Simulation summary

r2SCAN meta-GGA gives TiNb₂Ir₃ (space group Cmmm, no. 65) an optical absorption per unit volume of a small spherical particle in water between 400 and 700 nm of 7.6 μm²/μm³ and an optical absorption per unit volume of a small spherical particle in water between 700 and 1350 nm of 5.7 μm²/μm³.
r²SCAN+rVV10 predicts that Na₂CeBiSe₄ (space group P2/m, no. 10) has an absolute difference between majority- and minority-spin VBM energies of 1.30 eV and an energy of the other spin channel's band edge above the conduction band minimum of 0.01 eV.
DFT (PBEsol) gives pyrite-type zinc peroxide a wavenumber of the lowest-lying optical phonon at the Brillouin zone centre (negative if imaginary) of 125.7 1/cm, an isotropic average of the lattice thermal conductivity tensor at 300 K of 11.92 W m-1 K-1 and a mean κ_lat of the monoisotopic crystal at T = 300 K of 12.17 W m-1 K-1.
r2SCAN meta-GGA predicts that CaPdPt₂ (space group R3̄m, no. 166) has a plasma frequency ω_p of 3.66 eV, a root-mean-square Fermi velocity of 4.07 ×10⁵ m/s, a product of electrical resistivity ρ and carrier mean free path λ of 16.9 ×10⁻¹⁶ Ω m², a smallest principal plasma frequency of 1.90 eV, a plasma frequency along the direction where it is highest of 4.28 eV and a resistivity × MFP along the best axis of 12.6 ×10⁻¹⁶ Ω m².